Simulation summary

r2SCAN, from the optical spectrum predicts that TiTa3 (Fm-3m) has a plasma energy of the free electrons of 7.05 eV.
r2SCAN, from the optical spectrum predicts that SrNd2B15H2 (I4/mmm) has a plasma energy of the free electrons of 4.00 eV.
r2SCAN, from the optical spectrum predicts that Cu15Ca2Li2 (R-3m, no. 166) has a plasma energy of the free electrons of 5.45 eV.
r2SCAN, from the optical spectrum predicts that MoCoB (Pnma) has a plasma energy of the free electrons of 2.02 eV.
r2SCAN, from the optical spectrum predicts that Al4HfC4 (P-3m1, no. 164) has a plasma energy of the free electrons of 1.82 eV.
r2SCAN, from the optical spectrum predicts that LiGe (I41/amd, no. 141) has a plasma energy of the free electrons of 4.87 eV.
r2SCAN, from the optical spectrum predicts that Ti3ON (C2/m, no. 12) has a plasma energy of the free electrons of 3.06 eV.
r2SCAN, from the optical spectrum predicts that MgLi3Ge5 (Amm2, no. 38) has a plasma energy of the free electrons of 6.22 eV.
r2SCAN, from the optical spectrum predicts that Mn4CuNaTe6 (Cm, no. 8) (wavelength: 633, thickness: 10) has a plasma energy of the free electrons of 1.53 eV.
r2SCAN, from the optical spectrum gives Lu11Ge10 (I4/mmm, no. 139) a plasma energy of the free electrons of 1.55 eV.
PBEsol, from the optical spectrum predicts that TaCo3Ga2 (P-3m1) (wavelength: 555, thickness: 200) has a plasma energy of the free electrons of 2.06 eV.
r2SCAN, from the optical spectrum gives Ba2TaO4 (P4/mmm) a plasma energy of the free electrons of 3.12 eV.
r2SCAN, from the optical spectrum gives W8Ta (I4/mmm, no. 139) a plasma energy of the free electrons of 6.62 eV.